Crystal  Space group  System  Functional  Remark  Result
ordered ScTe0.5S0.5  R3m, no. 160  -  r2SCAN  -  bulk modulus 86 GPa
C4H10N2O2  Pnma, no. 62  (100)-plane biaxial strain: +1.6%  PBEsol+D3  -  mean electron effective mass 2.46 m_e
KMgBi  P4/nmm, no. 129  at 8 gigapascals  LDA  -  volume 25.9 Å³/atom
MnZnO2  P-4m2, no. 115  -  MS1  -  net magnetic moment 1.25 μB/atom
InSe  I4/mmm, no. 139  holes  HSE06+SOC  -  Seebeck coefficient at 900 K (doping 1e+18 per cm³) -39 μV/K; Seebeck coefficient at 900 K (doping 1e+19 per cm³) -8 μV/K; Seebeck coefficient at 900 K (doping 1e+20 per cm³) 156 μV/K; Seebeck coefficient at 900 K (doping 1e+21 per cm³) 101 μV/K
Na3Mn2BiO6  C2  -  PBEsol  -  volume 12.2 Å³/atom
Sc5Pd6Ag  Immm, no. 71  -  r2SCAN  -  colour CIELAB (L*) 68; colour CIELAB (a*) 7; colour CIELAB (b*) 9; colour CIELAB (C*) 11
Ta2Si on Si(111)  -  -  r2SCAN with HSE06 band edges  this method failed its lab check  electron barrier 0.52 eV; hole barrier 0.60 eV